Simulation summary

When Rb2Li2PaTe4 [C2/m] is calculated with r²SCAN+rVV10, the E_form is -1.26 eV atom⁻¹.

We ran DFT (r2SCAN) on MgGa2S4 [C2/c] and found that its E_form is -1.08 eV atom⁻¹.

When NaAg2TlSe2 [P-3m1] is calculated with DFT (LDA), the E_form is -0.36 eV atom⁻¹.

We ran DFT (r2SCAN) on Sc2Ta2C3 [C2/m] and found that its E_form is -0.73 eV atom⁻¹.

We ran r²SCAN+U on O3-NaTiO2 and found that its E_form is -2.73 eV atom⁻¹.

We ran r²SCAN+U on LaMnAlO4 [P4/nmm] and found that its E_form is -3.09 eV atom⁻¹.

We ran PET-OMAD-S (machine-learned potential) on La2AgSi [Fm-3m] and found that its E_form is -0.55 eV atom⁻¹.

When Cs2TlVI6 [C2/m] is calculated with r²SCAN+U+rVV10, the E_form is -1.08 eV atom⁻¹.

When LaYIr2As2 [Imm2] (1/1 SL) is calculated with vdW-DF-cx (remark: doubtful: it includes the strain energy of another functional's geometry), the E_form is -0.92 eV atom⁻¹.

When Ti4AlGeC2 [P-6m2] is calculated with mBEEF, the E_form is -0.83 eV atom⁻¹.

We ran DFT (r2SCAN) on K2CdPu3O12 [P2/c] and found that its E_form is -2.30 eV atom⁻¹.

When HfPtSn [F-43m] is calculated with HSEsol, the E_form is -1.18 eV atom⁻¹.

We ran r²SCAN+rVV10 on NO2F [P21/c] and found that its E_form is -0.52 eV atom⁻¹.

When MoBr2Cl2 [P2/c] is calculated with r²SCAN+D4, the E_form is -0.91 eV atom⁻¹.

We ran r²SCAN+SOC on SrMgAu2Zn2 [P-3m1] and found that its E_form is -0.58 eV atom⁻¹.

We ran DFT (r2SCAN) on Nb3W [Fm-3m] and found that its E_form is -0.02 eV atom⁻¹.

When CrNi3Ir [P21/m] is calculated with DFT (r2SCAN), the E_form is 0.01 eV atom⁻¹.

We ran DFT (r2SCAN) on Sc3Fe [Cmcm] and found that its E_form is 0.02 eV atom⁻¹.

When WMo2S5Se [P3m1] is calculated with rVV10, the E_form is -0.88 eV atom⁻¹.

When VCuIn [P4/nmm] is calculated with OFR2 (remark: doubtful: it includes the strain energy of another functional's geometry), the E_form is 0.03 eV atom⁻¹.

When Sr6ZnGa2 [Immm] is calculated with DFT (r2SCAN), the E_form is -0.21 eV atom⁻¹.

We ran r²SCAN+rVV10 on CoGaTaS5 [P63mc] and found that its E_form is -0.75 eV atom⁻¹.

We ran mBEEF on Ni2PdCu3P6 [R-3] and found that its E_form is -0.09 eV atom⁻¹.

We ran r²SCAN+rVV10 on La2SbTe3 [P4/nmm] and found that its E_form is -1.56 eV atom⁻¹.

When Sc3Ge2 [P63/mmc] is calculated with DFT (r2SCAN), the E_form is -0.66 eV atom⁻¹.

When Ti4AuC2Sb [P-6m2] is calculated with DFT (r2SCAN), the E_form is -0.74 eV atom⁻¹.

When CuGaOS [P4/nmm] is calculated with DFT (r2SCAN), the E_form is -1.03 eV atom⁻¹.

We ran DFT (r2SCAN) on Al2WN3 [I4/mmm] and found that its E_form is -0.71 eV atom⁻¹.

We ran DFT (r2SCAN) on Ag2Hg2Sc2TeS5 [P1] and found that its E_form is -0.88 eV atom⁻¹.

We ran r²SCAN+rVV10 on AgIn3As2Te2 [P-4m2] and found that its E_form is -0.33 eV atom⁻¹.

When Fr2Tl2I3Br [Pm] is calculated with DFT (PBEsol), the E_form is -1.20 eV atom⁻¹.

We ran DFT (r2SCAN) on IrPt3Si4 [Pm] and found that its E_form is -0.74 eV atom⁻¹.